* In(101) on Sc-ended ScB2(11−21) (aluminium diboride structure): r2SCAN+rVV10 W_sep 1.90 J/m^2, W_adh (upper limit 2 × metal surface energy) 1.03 J/m^2, θ_c 0 deg, film–substrate separation 1.92 Å
* Ba2In3Sn (Cm): r²SCAN occupation n_5p per Ba atom 6.0, Ba 5p-band center vs. E_F (occupied states) -14.14 eV, occupation n_5s per In atom 1.3, In 5s-band center vs. E_F (occupied states) -5.45 eV, occupation n_5p per In atom 2.4, In 5p-band center vs. E_F (occupied states) -2.33 eV
* Cmcm La3TaO7(110) on P41212 SiO2(100): r2SCAN+rVV10 d_min (film–substrate) 1.59 Å
* high-pressure clinoenstatite (magnesium metasilicate) (C2/c), Cl at the O position, Wyckoff position 8f (0.12, 0.27, 0.13): r2SCAN with HSE06 band edges (remark: further charges may be stable) PL FWHM (300 K, hole capture, initial charge -1) 1.01 eV
* triclinic SrY2Si3O10 (P-1): r²SCAN hydrostatic bulk modulus 95.6 GPa
* trigonal SrAl2Ge2O8 (10-11) surface (P-3), film 11.9 angstroms in thickness: HSE06 mean nearest-neighbour distance 1.775 Å, film thickness measured between the outermost atomic centers 10.90 Å, minimum nearest-neighbour distance 1.677 Å
* hexagonal Zr3GeN2 (P6_3/mmc): r²SCAN modulus of rigidity 102 GPa, Young's modulus E 260 GPa
* orthorhombic GaCrS3 (Pnma): r²SCAN MFA critical temperature T_c 200 K, asymptotic Curie temperature 154 K, energy span of the magnon dispersion 57 meV, lowest magnon propagation speed 2.8 km s⁻¹
* triclinic C11H15Cl2NO6 (P-1): r2SCAN+rVV10 E above hull 274 meV atom⁻¹, crystal binding energy relative to isolated atoms 4.54 eV/atom, mass per unit volume 1.68 g/cc
* monoclinic RbTiVBr6 (C2/c): r2SCAN+U+rVV10 magnetic moment on the titanium atom 0.92 μ_B, magnetic moment on the vanadium atom 2.57 μ_B
* MgBe2Te3 (Cc): r2SCAN and r2SCAN+rVV10 static relative permittivity 8.2
* monoclinic Si2Te3 (silicon telluride) (C2/m): r²SCAN modulus of rigidity 4 GPa, Young's modulus E 11 GPa